Computed values

| crystal | symmetry | case | experimental value | method | remark | result |
|---|---|---|---|---|---|---|
| amorphous Ta66Nb23Ti11 oxide | - | - | - | r2SCAN with HSE06's shift | a learned potential made the glass | theoretical optical band gap Eg from the Tauc plot 4.399 eV; optical constant n at 633 nm 2.162 |
| melt-quenched amorphous Te73.1Ga15S11.9 | - | - | - | a learned potential | - | dens. 5.310 g/cm3; number density of atoms 29.734 atoms/nm³; ⟨CN⟩ 2.655 |
| orthorhombic Zr-Mo-Ga compound ZrMoGa | Imma | - | - | r2SCAN | - | Zr 4d orbital occupancy per atom 2.9; mean energy of the filled zirconium 4d states measured from the Fermi level -1.76 eV; Mo 4d orbital occupancy per atom 5.3; mean energy of the filled molybdenum 4d states measured from the Fermi level -2.21 eV; Ga 4s orbital occupancy per atom 1.0; mean energy of the filled gallium 4s states measured from the Fermi level -7.17 eV |
| monoclinic Na3HBrCl | P2_1/m | - | - | r2SCAN+rVV10 | - | energy above hull (E_hull) 95 meV/atom; cohesive energy per atom 2.74 eV per atom; crystallographic density Dx 2.13 g/cm3 |
| scheelite strontium tungsten oxide | - | N_O | - | HSE06 | - | (1-/0) thermodynamic transition level above the valence band edge 2.58 eV; (1-/0) thermodynamic transition level below the conduction band edge 3.47 eV |
| orthorhombic V2Te2O9 | Fdd2 | - | - | r2SCAN | - | Bader partial charge averaged over V sites 2.32 e; Bader partial charge averaged over Te sites 2.50 e; Bader partial charge averaged over O sites -1.07 e |
| tetragonal B2NP | P-4m2 | - | - | AK13 | - | mean clamped-ion dielectric constant 7.475; isotropically averaged refractive index n(λ → ∞) 2.734 |
| monoclinic yttrium titanium vanadium oxide (Y2TiVO6) | P2_1/c | (010) surface, O termination above O and Y | - | r2SCAN+U | - | γ_surf 1.50 J/m^2 |
| rhombohedral Na3Sn2ClF6 | R-3c | holes | - | r2SCAN+SOC | - | Seebeck coefficient (1e+18 cm⁻³ doping, 300 K) 686 uV/K; Seebeck coefficient (1e+19 cm⁻³ doping, 300 K) 488 uV/K; Seebeck coefficient (1e+20 cm⁻³ doping, 300 K) 290 uV/K; Seebeck coefficient (1e+21 cm⁻³ doping, 300 K) 102 uV/K |
| RbReO4 | I41/a | (101) surface, ending in O over O, Re and O | - | r2SCAN | - | energy of occupied surface states above the valence band maximum 0.46 eV; mean of the two principal surface stresses (tension positive) 0.0 N/m |
| Au2HfTe3 | C2/m | - | - | r2SCAN+rVV10 | - | E_f -0.47 eV per atom |
| In2Se3 | P-3m1 | - | In2Se3 (P63/mmc): density 5.67 g/cm³; In2Se3 (phase not stated): cohesive energy 3.05 eV per atom (heats of formation) | r2SCAN+rVV10 | - | energy above hull (E_hull) 20 meV/atom; cohesive energy per atom 3.33 eV per atom; crystallographic density Dx 5.99 g/cm3 |
| orthorhombic Ba-Sr-Mg-Ag compound BaSrMg6Ag4 | Pmmm | 1/1 SL | - | r2SCAN | - | E_f -0.19 eV per atom |
| Fr3NaCd2F9 | P-3m1 | - | - | HSE06 | - | theoretical single-spin-channel band gap 6.78 eV |
| orthorhombic SrAgAsO4 | Cmcm | - | - | r2SCAN | - | energy separation between the two highest valence bands 0.00 eV |
| tetragonal silver cadmium aluminum oxide (AgCd2AlO4) | I-42m | Si_Al | - | HSE06 | - | (0/1+) thermodynamic transition level above the valence band edge 1.34 eV; (0/1+) thermodynamic transition level below the conduction band edge 0.02 eV |
| triclinic calcium aluminum nitride (Ca3Al3N5) | P-1 | compare: mixture | - | PBEsol against the same mixture relaxed again | - | formation energy with respect to competing phases (PBEsol) -1 meV/atom |
| Mn2TeSe2 | Immm | - | - | r2SCAN | - | Vzz at the Se nucleus 7.88 ×10²¹ V/m²; Se quadrupolar asymmetry parameter ηQ 0.49 |
| tetragonal CeMnAsO | P4/nmm | temperature: 600 K | - | r2SCAN | - | median group velocity vg of the heat carriers in the most thermally resistive direction 1.7 km s⁻¹; τ_median of heat carriers along the axis of smallest κ 25 ps |
| cubic CrF3 (chromic fluoride) | Pm-3m | - | CrF3 (R-3c): ordered moment 3 μB (for Cr, 4.2 K) | HSE06 | - | maximum absolute site-projected moment within Cr spheres 2.42 Bohr magnetons |
| Zr6CN | P-31c | (10-10) surface | - | r2SCAN | - | WF 3.22 eV |
| monoclinic zirconium titanium oxide (ZrTi2O6) | Cm | - | - | r2SCAN | - | mean atomic volume 11.6 Å³/atom |
| tetragonal SrFeO4 (strontium ferrate(VI)) | I4_1/a | temperature: 300 | - | Boltzmann equation in the hybrid HSE06 | without scattering by spins | direction-averaged lattice thermal conductivity κ_lat at room temperature from the HSE06 phonon BTE 1.72 W/m·K; min. principal κL (300 K, BTE, HSE06) 1.18 W/m·K; ratio of κL along the most conductive direction to that along the least conductive at room temperature (Boltzmann transport, HSE06) 1.69 |
| Zn2In3Ga9 | Immm | - | - | r2SCAN | - | crystallographic density Dx 6.74 g/cm3 |
| rhombohedral ordered ZnTe0.5Se0.5 | R3m | N_Se, in the growth limit that most favours this defect | - | r2SCAN+rVV10 with HSE06 band edges | - | E_f(q = 0, EF = E_VBM) 2.32 eV; E_f(q = -1, EF = E_VBM) 2.38 eV |
| farringtonite (magnesium orthophosphate) | - | holes | - | HSE06+SOC | The holes are so heavy that they may hop rather than move in bands, which the calculation assumes | Seebeck coefficient (1e+18 cm⁻³ doping, 600 K) 834 uV/K; Seebeck coefficient (1e+19 cm⁻³ doping, 600 K) 636 uV/K; Seebeck coefficient (1e+20 cm⁻³ doping, 600 K) 438 uV/K; Seebeck coefficient (1e+21 cm⁻³ doping, 600 K) 239 uV/K |
| monoclinic magnesium telluride (Mg2Te3) | C2/c | temperature: 300 K | - | r2SCAN+rVV10 | - | cubic force at classical thermal amplitudes (% of harmonic) 22; four-phonon share of heat-carrying phonon scattering in per cent 9; percent of lattice heat conduction due to interband phonon tunneling 10 |
| rhombohedral strontium iridium oxide (Sr4IrO6) | R-3c | Se_O, on 1 of 24 sublattice sites | - | r2SCAN | - | total spin moment ms of the cell 4 Bohr magnetons; maximum local spin moment 0.533 Bohr magnetons |
| Rb2Tl3NpS6 | C2/m | - | - | r2SCAN shifted to the HSE06 gap+SOC | - | theoretical absorption onset relative to the band gap 0.09 eV; absorption threshold for vertical transitions at α = 10 μm⁻¹ 2.21 eV; direct absorption coefficient at 589 nm 9.3 per μm; ideal solar cell efficiency for a 0.5 μm thick absorber with direct absorption only 27.9 % |
| FeCo2Ga4 | P4/mmm | (100) surface | - | r2SCAN | - | WF 4.13 eV |
| a-W67B33 | - | - | - | r2SCAN | a learned potential made the glass | Kubo–Greenwood electrical resistivity at room temperature 160 μΩ·cm |
| CoPd7 | I4/mmm | - | - | r2SCAN | - | μ_Co 2.36 Bohr magnetons |